Simulation summary

| formula | space group | system | method | result |
|---|---|---|---|---|
| RbCrBr3 | P-1, no. 2 | - | r2SCAN+U+rVV10 | E_above_hull 0.0 meV atom⁻¹; density 4.13 g/cc |
| chalcopyrite ZnSiAs2 | I-42d | As vacancy | DD-RSH-CAM | ε(+1/0) − E_v 0.58 eV; donor ionization energy (+1/0) 1.19 eV; acceptor ionization energy (0/−1) 0.67 eV; E_c − ε(0/−1) 1.10 eV; ε(−1/−2) − E_v 1.68 eV; E_c − ε(−1/−2) 0.08 eV |